{"formula": "ordered Hf0.5Zr0.5O2", "sg": "Pc", "case": "defect pair of a substitutional gallium impurity at the hafnium site and a substitutional tantalum impurity at the hafnium site, compositionally ordered alloy", "xc": "PBE0", "remark": "some electrons of Ga_Hf–Ta_Hf(-4) may be the host's own; the host may rearrange around Ga_Hf–Ta_Hf(-4); some electrons of Ta_Hf(-3) may be the host's own", "binding energy of the complex for Ga_Hf′ + Ta_Hf′′′ → (Ga_Hf-Ta_Hf)′′′′ (> 0 is attractive) [eV]": -0.24}
{"formula": "c-indium(III) oxide", "case": "defect pair of a substitutional silicon impurity at the indium site and an indium monovacancy", "xc": "DFT-HSE06", "binding energy of the complex for EF at the CBM (> 0 is attractive) [eV]": 1.71, "binding energy of the complex for neutral defects (> 0 is attractive) [eV]": 1.89}
{"formula": "alpha-quartz SiO2", "sg": "P3221", "case": "B on Si's site next to Mg on Si's site", "xc": "DFT-HSE06", "remark": "the host may rearrange around B_Si–Mg_Si(+2); the host may rearrange around Mg_Si(+1); a lower state of Mg_Si(+1) may be missing", "binding energy of the complex for B_Si^• + Mg_Si^• → (B_Si-Mg_Si)^•• (> 0 is attractive) [eV]": 1.72}